| Crystal | Space group | System | Theory | Single-atom boron binding energy in the host [eV] | ΔV on adding one B atom [Å³] | Difference in total cell magnetic moment (with minus without one interstitial B atom) [μB] |
|---|---|---|---|---|---|---|
| hexagonal BBiHf2 | P63/mmc | interstitial B | r²SCAN | -1.42 | 8.5 | 0.00 |